DFT results

crystal & method & result \\
\hline
Pu2C3-type Y2C3(110) on tetragonal CuInSe2(110) & r2SCAN+rVV10 & minimum atom–atom distance between film and substrate 1.96 angstrom; interface dipole -1.49 eV \\
R3m NiS(10-11) on P42/mnm CoF2(101) & r2SCAN+rVV10 & minimum atom–atom distance between film and substrate 2.15 angstrom \\
F-43m CdSe(110) on Pn-3m Cu2O(110) & r2SCAN+rVV10 & minimum atom–atom distance between film and substrate 2.27 angstrom; interface dipole 0.718 eV \\
I-43d Sc4C3(100) on P-421m AgYTe2(001) & r2SCAN+rVV10 & minimum atom–atom distance between film and substrate 2.25 angstrom \\
CsCl-type PrCd(110) on tetragonal Ga2AsP(100) [zincblende (110)] & r2SCAN+rVV10 & minimum atom–atom distance between film and substrate 2.92 angstrom; interface dipole -1.01 eV \\
tetragonal TiAlN2(001) [rock salt (100)] on tetragonal GeO2(100) & r2SCAN+rVV10 & minimum atom–atom distance between film and substrate 1.71 angstrom; interface dipole -4.27 eV \\
fcc Cu(111) on orthorhombic Sb2S3(100) & r2SCAN+rVV10 & minimum atom–atom distance between film and substrate 2.20 angstrom; interface dipole 0.42 eV \\
tetragonal MoSi2(101) on trigonal Te(10-10) & r2SCAN+rVV10 & minimum atom–atom distance between film and substrate 2.49 angstrom; interface dipole 0.64 eV \\
orthorhombic Ni2Ge(001) on hexagonal Sc2O2S(0001) & r2SCAN+rVV10 & minimum atom–atom distance between film and substrate 1.90 angstrom; interface dipole 0.844 eV \\
hexagonal Nb3Se4(10-10) on cubic CaTe(100) & r2SCAN+rVV10 & minimum atom–atom distance between film and substrate 2.86 angstrom; interface dipole 0.24 eV \\
P-62m TaN(11-20) on R-3m Sb(0001) & r2SCAN+rVV10 & minimum atom–atom distance between film and substrate 2.19 angstrom \\
P63/mmc Mg(10-11) on R-3c InBO3(10-14) & r2SCAN+rVV10 & minimum atom–atom distance between film and substrate 1.94 angstrom; interface dipole -0.39 eV \\
P4/mmm TiAl(110) on P63mc ZnS(10-10) [4H polytype] & r2SCAN+rVV10 & minimum atom–atom distance between film and substrate 2.42 angstrom; interface dipole -0.43 eV \\
cubic In2O3(100) on orthorhombic Ba2ZnSb2(010) & r2SCAN+rVV10 & minimum atom–atom distance between film and substrate 2.06 angstrom; interface dipole 0.949 eV \\
orthorhombic Ru5Si3(100) on benitoite-type BaTiSi3O9(11-20) & r2SCAN+rVV10 & minimum atom–atom distance between film and substrate 1.74 angstrom; interface dipole -0.87 eV \\
bcc Na(100) on tetragonal NbP(001) & r2SCAN+rVV10 & minimum atom–atom distance between film and substrate 3.17 angstrom \\